GaAlP2 (space group R3m) | r²SCAN | energy above hull: 3 meV/atom | cohesive energy: 3.93 eV/atom | density: 3.23 g/cm³
CuAlSe2(110) (I-42d) deposited on MgSc2S4(110) (Fd-3m) | r2SCAN+rVV10 | work of separation: 0.620 J/m² | shortest distance across: 2.30 Å | interface dipole: 0.835 eV
Ta2NbRh3 (space group Pmma) | r²SCAN | unscreened plasma energy of free electrons: 5.20 eV | least unscreened plasma energy over polarisations: 4.16 eV | lowest plasmon: 10.21 eV | plasmonic quality −ε1/ε2 at 633 nm: 0.10 | sunlight absorbed by an opaque piece: 35 % | daylight through a 10 nm film: 18 %
P-4m2 AlInAs2(112) [zincblende (110)] on P-4m2 InGaAs2(100) [zincblende (110)], fit 4 | HSE06 (remark: not checked against measurements) | valence offset (film less substrate): -0.26 eV | conduction offset (film less substrate): 0.57 eV
triclinic Pb2OsF8 (space group #2) | r2SCAN+rVV10 shifted to the HSE06 gap | refractive index at 589 nm (at 54° from b): 1.82 | refractive index at 589 nm (at 14° from a): 1.84 | refractive index at 589 nm (at 34° from c): 1.86
tetragonal BaAgO2 (space group #123) | r2SCAN-L | density of states within about 0.4 eV of the Fermi level: 0.218 states/eV per atom
tetragonal Al5N4Sb (space group #119) | r²SCAN | volume: 13.5 Å³ per atom
tetragonal BaLa2In2O7 (space group #136), substitutional potassium on the barium site (K_Ba) | r2SCAN with HSE06 band edges (remark: further charges may be stable) | zero phonon line (electron capture at charge 0): 3.48 eV | relaxation energy (electron capture at charge 0): 1.01 eV | mean phonon energy (electron capture at charge 0): 46 meV | lower bound on the Huang Rhys factor (electron capture at charge 0): 22.2 | classical barrier to nonradiative capture (electron capture at charge 0): 1.51 eV | emission peak if radiative (electron capture at charge 0): 2.47 eV
Ba2CuAgGe6 (space group Amm2) | MACE-MPA-0 (machine-learned potential) | formation energy: -0.33 eV per atom
Au8CuGe2 (space group C2/m), neutral Cu-on-Ge antisite, 33-atom cell, from the pure elements | PET-MAD-S 1.6 (machine-learned potential) | formation energy: -0.24 eV
hexagonal Li3As (space group #194) | r2SCAN + spin-orbit coupling (remark: The undoped crystal's own electrons and holes change the coefficient by 10 μV/K or more up to 10¹⁸ per cm³ at 900 K, and the second set's often at heavier doping and lower temperature too. Those values hang on the gap, and on giving electrons and holes the same relaxation time. r2SCAN usually makes a gap too narrow. HSE06 gives these bands a gap of 1.08 eV) | undoped Seebeck coefficient (a, 600 K): -251 μV/K | undoped Seebeck coefficient (a, 900 K): -171 μV/K | undoped Seebeck coefficient (c, 600 K): -768 μV/K | undoped Seebeck coefficient (c, 900 K): -549 μV/K
ZrC(100)–1L ZrSe2 interface | r2SCAN+rVV10 | unrelaxed work of separation: 0.797 J/m² | spacing: 2.953 Å | work function of the contact: 4.044 eV | change of vacuum level on adding the sheet: 0.995 eV
hexagonal Gd2RuAl3 (space group #194) | r²SCAN | resistivity times mean free path along worst axis: 25.0 ×10⁻¹⁶ Ω m² | spin polarisation of current: -8 %
orthorhombic Sr2Rh2Cu (space group #71) | r²SCAN | nearest neighbours (Rh–Cu): 2.60 Å | nearest neighbours (Rh–Rh): 2.60 Å | nearest neighbours (Sr–Rh): 3.16 Å
monoclinic Lu2Zr2O7(010) surface (space group #12), 9.2 Å film | HSE06 | calculated smallest direct gap: 5.072 eV
full-Heusler Fe2TiSi, at 300 K | r²SCAN | lattice thermal conductivity: 79 W/(m K) | isotopically pure lattice thermal conductivity: 99 W/(m K) | lattice thermal conductivity in 100 nm grains: 46 W/(m K) | lattice thermal diffusivity: 25 mm²/s | isochoric heat capacity: 3.10 MJ/(m³ K) | heat capacity weighted anharmonic linewidth percent of frequency: 0.14